First-principles data

Compound & Symmetry & Method & Result \\
\hline
monoclinic TlNaRb2Cl6 & P21/c, No. 14 & r2SCAN+rVV10 & effective mass of holes at 15° to the ab-plane normal 5.5 m₀; hole effective mass at 15° from the a axis 7.3 m₀; m_h* along b 7.7 m₀ \\
monoclinic cesium hexabromoniobate(V) & C2/c, No. 15 & r2SCAN+rVV10 & hole mass along the a-axis 1.8 m₀; m_h* along b 5.3 m₀; out-of-plane hole effective mass (⊥ ab) 7.5 m₀ \\
monoclinic Zr2NiNaF11 & C2/m, No. 12 & r2SCAN+U & hole mass along the a-axis 11 m₀; m_h* along b 20 m₀ \\
triclinic C18H20Br2N4O6 & P-1, No. 2 & r2SCAN+rVV10 & hole effective mass m_h* at 8° from [010] 6.4 m₀; hole effective mass at 6° from the a axis 12 m₀ \\
SrCoF4 & P21 & r2SCAN+U & hole mass along the a-axis 38 m₀ \\
tetragonal CuPS3 & P42/mnm, No. 136 & r²SCAN & m_h* (ab plane) 1.4 m₀; hole mass parallel to the c-axis 5.7 m₀ \\
monoclinic C6H8O6 & P21, No. 4 & r2SCAN+rVV10 & m_h* along b 3.8 m₀; effective mass of holes at 14° to the ab-plane normal 19 m₀ \\
monoclinic GaFeCs2S4 & C2, No. 5 & r2SCAN+rVV10 & hole effective mass m_h* at 7° to the [10−1] axis 4.0 m₀; hole effective mass m_h* at 22° to the [101] axis 9.6 m₀; m_h* along b 14 m₀ \\
HgZnI2 & Cmme & r2SCAN+rVV10 & hole mass parallel to the c-axis 0.56 m₀; m_h* along b 0.90 m₀; hole mass along the a-axis 1.7 m₀ \\
CdZnAsI & R3m & r2SCAN+rVV10 & m_h* (ab plane) 0.34 m₀; hole mass parallel to the c-axis 28 m₀ \\
SiI3 & R-3 & r2SCAN+rVV10 & m_h* (ab plane) 2.0 m₀; hole mass parallel to the c-axis 2.0 m₀ \\
monoclinic Tm2PrTl3Se6 & C2/m, No. 12 & r2SCAN+rVV10 & out-of-plane hole effective mass (⊥ ab) 0.17 m₀; hole mass along the a-axis 0.44 m₀; m_h* along b 0.44 m₀ \\